We ran PBEsol on Nb3MoC2N2 [P3m1, No. 156] and found that its unit cell volume (Z = 1) is 83.76 Å³.
We ran r²SCAN+D3(BJ)-ATM on Cu3SbTe4 [Pmn21, No. 31] and found that its unit cell volume is 438.7 Å³ and its number of formula units Z is 2.
When LaPt2AlGe [P4/nmm] is calculated with r²SCAN, the unit cell volume (Z = 2) is 195.5 Å³.
When Y3Ga4 [Cmcm, No. 63] is calculated with PBE, the unit cell volume (28 atoms) is 630.3 Å³ and the volume per atom is 22.51 Å³.
When Ge2Mo2N5 [P63/mmc, No. 194] is calculated with r²SCAN, the unit cell volume (Z = 2) is 201.4 Å³ and the volume per atom is 11.19 Å³.
We ran r²SCAN on TlHF2 [P63/mmc, No. 194] and found that its unit cell volume (Z = 2) is 155.1 Å³.
When W2S3Se [P3m1] is calculated with PBE+D3(BJ), the unit cell volume is 107.9 Å³, the number of formula units Z is 1 and the volume per atom is 17.98 Å³.
When AlInN2 [P-4m2, No. 115] is calculated with MACE-MPA-0 (machine-learned potential), the unit cell volume is 51.74 Å³, the number of formula units Z is 1 and the volume per atom is 12.94 Å³.